{"formula": "Hg2Cd2SeS3", "sg": "C2, #5", "xc": "HISS", "unit cell volume [Å³]": 416.7, "number of atoms in the cell": 16}